Simulation summary

| formula | space group | functional | remark | result |
|---|---|---|---|---|
| Pb2InNpBr8 | P2/m, monoclinic | r²SCAN+U | - | mean Bader basin volume (Pb) 26.5 Å³; mean Bader basin volume (In) 31.4 Å³; mean Bader basin volume (Np) 22.4 Å³; mean Bader basin volume (Br) 42.1 Å³ |
| V3Si on Si(001), with segregated Ca | - | r²SCAN with HSE06 band edges | this method failed its lab check | electron barrier 0.41 eV; hole barrier 0.71 eV |